[r2SCAN+U+rVV10] monoclinic Ag3MnBr7 (Cm, #8): maximum ρλ over the transport axes = 96.4 ×10⁻¹⁶ Ω m², transport spin polarization P_t = 33 %